DFT-r2SCAN run on strontium zinc chromium oxide SrZnCr₂O₈ (#148) finished: 1D u_rms(Sr) at 0 K = 0.051 Å, 1D u_rms(Zn) at 0 K = 0.045 Å, 1D u_rms(Cr) at 0 K = 0.040 Å, 1D u_rms(O) at 0 K = 0.064 Å
DFT-r2SCAN run on potassium gadolinium fluoride K₂GdF₅ (#62) finished: 1D u_rms(K) at 0 K = 0.060 Å, 1D u_rms(Gd) at 0 K = 0.035 Å, 1D u_rms(F) at 0 K = 0.068 Å
r2SCAN+rVV10 run on potassium barium uranium sulfide K₃Ba₂US₆ (#12) finished: 1D u_rms(K) at 0 K = 0.066 Å, 1D u_rms(Ba) at 0 K = 0.040 Å, 1D u_rms(U) at 0 K = 0.031 Å, 1D u_rms(S) at 0 K = 0.056 Å
r2SCAN+U+rVV10 run on Cs3MnI5 (I4/mcm) finished: 1D u_rms(Cs) at 0 K = 0.054 Å, 1D u_rms(Mn) at 0 K = 0.055 Å, 1D u_rms(I) at 0 K = 0.055 Å
DFT-r2SCAN run on K₂Pt(NO₂)₄Br₂ (potassium dibromotetranitroplatinate(IV)) (#14) finished: 1D u_rms(K) at 0 K = 0.066 Å, 1D u_rms(Pt) at 0 K = 0.034 Å, 1D u_rms(N) at 0 K = 0.059 Å, 1D u_rms(Br) at 0 K = 0.051 Å, 1D u_rms(O) at 0 K = 0.077 Å
DFT-r2SCAN run on niobium silicide Nb₃Si₂ (#127) finished: 1D u_rms(Nb) at 0 K = 0.033 Å, 1D u_rms(Si) at 0 K = 0.043 Å
r2SCAN+U run on silver iron vanadium oxide Ag₃FeV₂O₈ (#15) finished: 1D u_rms(Ag) at 0 K = 0.052 Å, 1D u_rms(Fe) at 0 K = 0.042 Å, 1D u_rms(V) at 0 K = 0.040 Å, 1D u_rms(O) at 0 K = 0.063 Å
DFT-r2SCAN run on K5ThF9 (Cmc21) finished: 1D u_rms(K) at 0 K = 0.063 Å, 1D u_rms(Th) at 0 K = 0.032 Å, 1D u_rms(F) at 0 K = 0.075 Å